DFT-r2SCAN gives LaY3 (No. 166) a d(log moment)/d(log volume) of 1.11 and a bulk modulus (K) of 34.7 GPa.
DFT-r2SCAN gives NiRh2Te4 (No. 12) a d(log moment)/d(log volume) of 5.32 and a bulk modulus (K) of 75.0 GPa.
r2SCAN+U gives Ba3Fe2NbO9 (No. 164) a d(log moment)/d(log volume) of 0.11 and a bulk modulus (K) of 158 GPa.
DFT-r2SCAN gives YSc5Pd4 (No. 123) a d(log moment)/d(log volume) of -1.08 and a bulk modulus (K) of 87.1 GPa.